| Compound | Space group | System | Functional | Remark | E_form (EF at midgap) [eV] |
|---|---|---|---|---|---|
| tetragonal PbTiO3 | P4mm | F on O's site, site 1b at 0.5 0.5 0.84, in the growth that favours it most | r2SCAN with HSE06 band edges | further charges may be stable | 0.04 |